Computed values

1. ZrPtGa (space group F$\bar{4}$3m, No. 216): DFT-r2SCAN volume 19.9 Å³/atom